Calculated properties

- orthorhombic hafnium silicate (HfSiO4) (Pnc2, #30), in the SiGeO4 lattice: r2SCAN+D3(BJ)-ATM lowest optical phonon frequency at Γ (imaginary shown as negative) -83.54 cm⁻¹, one-third of the trace of the high-frequency dielectric tensor 4.044, mean long-wavelength refractive index 2.011; vs measured: unstrained HfSiO4 (phase not stated): electronic permittivity 3.8
- WMoSe4 (Cm): GFN1-xTB (tight binding) (remark: doubtful: it relaxed to a cell whose proportions differ from the given one's by over 8%) lowest optical phonon frequency at Γ (imaginary shown as negative) 87.88 cm⁻¹
- tetragonal Au5In (P4/mmm, #123): HSE06 lowest optical phonon frequency at Γ (imaginary shown as negative) 36.72 cm⁻¹
- cubic NbRuNiAl (F-43m, #216): HSE06 lowest optical phonon frequency at Γ (imaginary shown as negative) 130.6 cm⁻¹
- rhombohedral ScGaZnO4 (R3m, #160), in the InGaZnO4 lattice: PBEsol lowest optical phonon frequency at Γ (imaginary shown as negative) 102.1 cm⁻¹, one-third of the trace of the high-frequency dielectric tensor 4.524, mean long-wavelength refractive index 2.127, n_e − n_o -0.015
- cubic ScPtPdIn (F-43m, #216): PBEsol lowest optical phonon frequency at Γ (imaginary shown as negative) 84.40 cm⁻¹
- α-nitrogen (Pa-3, #205), at a pressure of 4.5 GPa: PBEsol+D3(BJ) (remark: doubtful: the result may have an error that comes from the set-up or the analysis) lowest optical phonon frequency at Γ (imaginary shown as negative) 28.52 cm⁻¹
- tetragonal dicobalt boride (Co2B) (I4/mcm, #140), (001) biaxial strain, ε_∥ = +1.6%, ε_⊥ = 0: PBEsol lowest optical phonon frequency at Γ (imaginary shown as negative) 156.9 cm⁻¹
- Ca2MgNi2 (Immm): PET-OMat-S (machine-learned potential) lowest optical phonon frequency at Γ (imaginary shown as negative) 128.3 cm⁻¹
- TiTeH2 (R-3m): rVV10 lowest optical phonon frequency at Γ (imaginary shown as negative) 46.78 cm⁻¹
- BeZn2SSe2 (Imm2): PET-OMAD-S (machine-learned potential) lowest optical phonon frequency at Γ (imaginary shown as negative) 66.64 cm⁻¹
- trigonal ordered W0.5Mo0.5SiC2 (P3m1, #156): PBEsol lowest optical phonon frequency at Γ (imaginary shown as negative) 73.69 cm⁻¹
- orthorhombic Ca2RhCuGa (Imm2, #44): MACE-MPA-0 (machine-learned potential) lowest optical phonon frequency at Γ (imaginary shown as negative) 82.93 cm⁻¹
- MgTi4SnC2 (P-6m2): PET-OMat-S (machine-learned potential) lowest optical phonon frequency at Γ (imaginary shown as negative) 71.92 cm⁻¹
- cubic MnRu2Bi (Fm-3m, #225): HISS lowest optical phonon frequency at Γ (imaginary shown as negative) 178.8 cm⁻¹
- hexagonal InVSe2 (P-6m2, #187): r2SCAN lowest optical phonon frequency at Γ (imaginary shown as negative) 22.78 cm⁻¹
- monoclinic CaZnP (C2/m, #12), uniaxial strain ∥ [010]: +2%: PET-MAD-S 1.6+D3(BJ) (machine-learned potential) lowest optical phonon frequency at Γ (imaginary shown as negative) 107.5 cm⁻¹
- HgHfCl6 (R-3), +1.5% uniaxial strain along [0001]: PBEsol lowest optical phonon frequency at Γ (imaginary shown as negative) 41.64 cm⁻¹, one-third of the trace of the high-frequency dielectric tensor 4.623, mean long-wavelength refractive index 2.150, n_e − n_o 0.087
- triclinic ordered GaSe0.75S1.25 (P1, #1), biaxial ε_∥ = -1.2%, (001) plane: r2SCAN lowest optical phonon frequency at Γ (imaginary shown as negative) 53.34 cm⁻¹, one-third of the trace of the high-frequency dielectric tensor 6.306, mean long-wavelength refractive index 2.511
- tetragonal La5YAu4Ga2 (I4mm, #107): PET-OMat-S (machine-learned potential) lowest optical phonon frequency at Γ (imaginary shown as negative) 30.28 cm⁻¹
- trigonal Cd2OSe (P3m1, #156), at a pressure of 1 GPa: HSE06 lowest optical phonon frequency at Γ (imaginary shown as negative) 37.83 cm⁻¹
- AlAsGeSe (P3m1): HSE06+D3 lowest optical phonon frequency at Γ (imaginary shown as negative) 60.82 cm⁻¹
- tetragonal ordered Cs0.25Rb0.5K0.25H (P4/mmm, #123), (001) biaxial strain, ε_∥ = -4.5%, ε_⊥ = 0: PBEsol lowest optical phonon frequency at Γ (imaginary shown as negative) 23.79 cm⁻¹
- monoclinic Ta6O (C2/m, #12), biaxial ε_∥ = -2.4%, (001) plane: r2SCAN lowest optical phonon frequency at Γ (imaginary shown as negative) 92.67 cm⁻¹
- orthorhombic ordered Cs2CdSn0.5Si0.5 (Amm2, #38), in the Cs4Zn2SnSi lattice: HSE06 lowest optical phonon frequency at Γ (imaginary shown as negative) 33.08 cm⁻¹
- SC16 GaAs (Pa-3), +2.25% biaxial strain in the (111) plane, other dimensions held: GFN1-xTB (tight binding) lowest optical phonon frequency at Γ (imaginary shown as negative) 50.38 cm⁻¹
- tetragonal LaAuZn2Sn (I4mm, #107): SevenNet-l3i5 (machine-learned potential) lowest optical phonon frequency at Γ (imaginary shown as negative) 18.03 cm⁻¹
- cubic magnesium silicide, biaxial ε_∥ = +1%, (111) plane: N12 lowest optical phonon frequency at Γ (imaginary shown as negative) 262.2 cm⁻¹
- RbLi2CuS2 (I4/mmm): MACE-MPA-0 (machine-learned potential) lowest optical phonon frequency at Γ (imaginary shown as negative) -29.48 cm⁻¹
- orthorhombic MgSc2O4 (Imma, #74): r2SCAN lowest optical phonon frequency at Γ (imaginary shown as negative) 167.4 cm⁻¹, average lattice thermal conductivity at 300 K 17.95 W/mK, κ_l,avg (300 K, no isotope scattering) 18.05 W/mK
- Ta3Mo2Co (P4/mmm): EAM (force field) lowest optical phonon frequency at Γ (imaginary shown as negative) 80.95 cm⁻¹
- CdZnS2 (R3m), +1.5% shear strain between [0001] and [11-20]: PBEsol lowest optical phonon frequency at Γ (imaginary shown as negative) 34.45 cm⁻¹